Computed values

| formula | space group | method | result |
|---|---|---|---|
| BaCo₂P₂ | I4/mmm, #139 | r2SCAN meta-GGA | unit-cell volume 178.6 Å³; number of atoms in the cell 10 |
| YSc₃Sb₃Te | Imma, #74 | PET-OMat-S (machine-learned potential) | volume of the conventional unit cell (Z = 4) 856.6 Å³; volume per atom 26.77 Å³ |
| nickel(II) stannate | R3̄, #148 | r2SCAN+U | volume of the unit cell (hexagonal axes, Z = 6) 334.8 Å³ |
| Mg₂HfZrO₆ | P4/mmm, #123 | r2SCAN meta-GGA | conventional cell volume (10 atoms) 134.7 Å³; volume per atom 13.47 Å³ |
| Ni3HgC | Pm-3m | DFT-LDA | cell volume (5 atoms) 54.40 Å³ |
| Pt₂Sn₅ | R3̄m, #166 | r2SCAN meta-GGA | unit cell volume (hexagonal axes, 21 atoms) 498.8 Å³ |
| ordered Sn₀.₄Si₀.₆ | C2/m, #12 | PET-MAD-S 1.6 (machine-learned potential) | unit cell volume 507.3 Å³; number of atoms in the cell 20; volume per atom 25.36 Å³ |
| 2H-gallium monoarsenide | - | DFT-LDA | conventional cell volume (4 atoms) 88.74 Å³; volume per atom 22.18 Å³ |